First-principles data

calcium magnesium oxide Ca₃MgO₄ (space group Cmmm), Hᵢ center by DFT-HSE06 => transition level above valence band (+1/-1) 3.83 eV, transition level below conduction band (+1/-1) 1.78 eV
CaAs₂O₆ (space group P-31m), Caᵢ center by DFT-HSE06 (remark: further charges may be stable) => transition level above valence band (+2/0) 3.97 eV, transition level below conduction band (+2/0) 1.74 eV
Sc₂TeSe₂ (space group Immm), V_Te center by DD-RSH-CAM (remark: further charges may be stable) => transition level above valence band (+2/+1) 1.44 eV, transition level below conduction band (+2/+1) 0.07 eV, transition level above valence band (+1/0) 1.50 eV, transition level below conduction band (+1/0) 0.02 eV
yttrium orthosilicate (space group P2₁/c), Mg_Y center, 4e site (0.03, 0.13, 0.23) by DFT-HSE06 => transition level above valence band (+2/+1) 0.73 eV, transition level below conduction band (+2/+1) 5.79 eV, transition level above valence band (+1/-1) 1.02 eV, transition level below conduction band (+1/-1) 5.50 eV
wurtzite AlN (space group P63mc), Pd on Al's site by DFT-HSE06 => transition level above valence band (+2/+1) 0.15 eV, transition level below conduction band (+2/+1) 5.45 eV, transition level above valence band (+1/0) 1.14 eV, transition level below conduction band (+1/0) 4.46 eV, transition level above valence band (0/-1) 2.51 eV, transition level below conduction band (0/-1) 3.09 eV
PtP₂S₆ (space group C2), F_S center, Wyck. 4c, x/a = 0.24, y/b = -0.0, z/c = 0.76 by DFT-HSE06 => transition level above valence band (+1/0) 0.52 eV, transition level below conduction band (+1/0) 1.39 eV, transition level above valence band (0/-1) 1.72 eV, transition level below conduction band (0/-1) 0.19 eV
TiSnO3 (space group P21/m), Nb on Ti's site by DFT-HSE06 => transition level above valence band (+1/0) 2.20 eV, transition level below conduction band (+1/0) 0.88 eV, transition level above valence band (0/-1) 2.88 eV, transition level below conduction band (0/-1) 0.20 eV
lithium strontium phosphide Li₄SrP₂ (space group R-3m), Hᵢ center by DFT-HSE06 => transition level above valence band (+1/-1) 0.88 eV, transition level below conduction band (+1/-1) 0.77 eV
sodalite-type tetracalcium trialuminate, Si_Al center by DD-RSH-CAM => transition level above valence band (+1/0) 7.82 eV, transition level below conduction band (+1/0) 0.16 eV
monoclinic barium disilicate, Oᵢ center by DD-RSH-CAM => transition level above valence band (-1/-2) 5.24 eV, transition level below conduction band (-1/-2) 3.88 eV
zinc-blende silicon carbide, V_C–V_C pair by DFT-HSE06 => transition level above valence band (+1/0) 1.81 eV, transition level below conduction band (+1/0) 0.42 eV
rock-salt cadmium oxide, Liᵢ center by DFT-HSE06 => transition level above valence band (+1/0) 0.90 eV, transition level below conduction band (+1/0) 0.00 eV
ZrRhSb (space group F-43m), Rh vacancy by r2SCAN with HSE06 band edges => transition level above valence band (+1/0) 1.07 eV, transition level below conduction band (+1/0) 0.47 eV, transition level above valence band (0/-1) 1.08 eV, transition level below conduction band (0/-1) 0.46 eV, transition level above valence band (-1/-2) 1.21 eV, transition level below conduction band (-1/-2) 0.33 eV
gamma-Si3N4 (space group Fd-3m), O on N's site by r2SCAN with HSE06 band edges => transition level above valence band (+1/-1) 4.49 eV, transition level below conduction band (+1/-1) 0.26 eV
chalcopyrite magnesium germanium arsenide, Sb_Ge center by DD-RSH-CAM => transition level above valence band (+1/0) 1.49 eV, transition level below conduction band (+1/0) 0.24 eV
Be₂Ge₂AsP₃ (space group C2), Al_Be center by r2SCAN with HSE06 band edges => transition level above valence band (+1/0) 1.44 eV, transition level below conduction band (+1/0) 0.04 eV
ScTiSbO₆ (space group P-31c), V_Ti center by DFT-HSE06 => transition level above valence band (-1/-2) 1.64 eV, transition level below conduction band (-1/-2) 2.80 eV, transition level above valence band (-2/-4) 2.16 eV, transition level below conduction band (-2/-4) 2.28 eV
amorphous lanthanum-aluminum-oxygen (20 at.% La, 20 at.% Al and 60 at.% O), Ta_La center, averaged over sites by DFT-HSE06 (remark: this method failed its lab check; a learned potential made the glass) => transition level above valence band (+2/0) 4.11 eV, transition level below conduction band (+2/0) 1.15 eV, transition level above valence band (+1/-1) 4.47 eV, transition level below conduction band (+1/-1) 0.80 eV
CsTa₃O₆(SeO₃)₂ (space group P-3m1), F_O center, atomic position 6i: 0.17, 0.83, 0.39 by DFT-HSE06 => transition level above valence band (+1/0) 4.13 eV, transition level below conduction band (+1/0) 0.01 eV
Sr2RhTaO6 (space group I4/m), F on O's site, site 8h at 0.22 0.29 0 by r2SCAN with HSE06 band edges (remark: further charges may be stable) => transition level above valence band (+1/0) 2.25 eV, transition level below conduction band (+1/0) 0.77 eV
cubic yttrium oxide, Hᵢ center by DFT-HSE06 => transition level above valence band (+1/-1) 3.49 eV, transition level below conduction band (+1/-1) 2.17 eV
CdGaON (space group Pca2₁), In_Cd center by r2SCAN with HSE06 band edges => transition level above valence band (+1/0) 1.63 eV, transition level below conduction band (+1/0) 0.02 eV
calcium titanium oxide CaTi₂O₅ (space group Pbam), Ti_Ca center by DD-RSH-CAM (remark: further charges may be stable) => transition level above valence band (+3/+2) 2.07 eV, transition level below conduction band (+3/+2) 3.46 eV, transition level above valence band (+2/+1) 3.72 eV
Cu₂Al₂Te₃Se (space group C2), F_Se center by r2SCAN+rVV10 with HSE06 band edges => transition level above valence band (+1/-1) 1.23 eV, transition level below conduction band (+1/-1) 0.82 eV
chalcopyrite zinc silicon phosphide, Si_Zn center by r2SCAN with HSE06 band edges => transition level above valence band (+2/+1) 1.30 eV, transition level below conduction band (+2/+1) 0.68 eV, transition level above valence band (+1/0) 1.92 eV, transition level below conduction band (+1/0) 0.07 eV
titanium pyroarsenate (space group C2/c), Hᵢ center by r2SCAN with HSE06 band edges => transition level above valence band (+1/0) 3.80 eV, transition level below conduction band (+1/0) 0.78 eV
ordered Ga₀.₅Al₀.₅N (space group P3m1), V_N center, Wyckoff site 1b, x = 1/3, y = 2/3, z = 0.87 by DD-RSH-CAM => transition level above valence band (0/-1) 4.40 eV, transition level below conduction band (0/-1) 0.47 eV
SrSiN₂ (space group P2₁/c), O_N center, 4e site (0.29, 0.09, 0.92) by r2SCAN with HSE06 band edges => transition level above valence band (+1/-1) 3.09 eV, transition level below conduction band (+1/-1) 0.98 eV
hafnium oxide (space group Pca2₁), Sc_Hf–Ti_Hf pair by DFT-HSE06 (remark: the host may rearrange around Sc_Hf–Ti_Hf(+1)) => transition level above valence band (+1/0) 0.59 eV, transition level below conduction band (+1/0) 5.50 eV
strontium indium sulfide (space group Fddd), Sn_In center, 32h position, fractional coordinates 0.12, 0.25, 0.49 by r2SCAN+rVV10 with HSE06 band edges => transition level above valence band (+1/0) 2.42 eV, transition level below conduction band (+1/0) 0.80 eV, transition level above valence band (0/-1) 2.47 eV, transition level below conduction band (0/-1) 0.75 eV
strontium magnesium titanium nitride SrMg₃TiN₄ (space group I4₁/a), substitutional vanadium on the Mg site, site (0.02, 0.41, 0.06), multiplicity 16, Wyckoff letter f by DFT-HSE06 => transition level above valence band (+3/+2) 1.38 eV, transition level below conduction band (+3/+2) 2.21 eV, transition level above valence band (+2/+1) 1.79 eV, transition level below conduction band (+2/+1) 1.80 eV, transition level above valence band (+1/0) 2.96 eV, transition level below conduction band (+1/0) 0.63 eV
monoclinic zirconia (space group P2₁/c), Moᵢ center by DFT-HSE06 (remark: further charges may be stable) => transition level above valence band (+6/+5) 0.48 eV, transition level below conduction band (+6/+5) 4.78 eV, transition level above valence band (+5/+4) 1.53 eV, transition level below conduction band (+5/+4) 3.73 eV, transition level above valence band (+4/+3) 2.00 eV, transition level below conduction band (+4/+3) 3.25 eV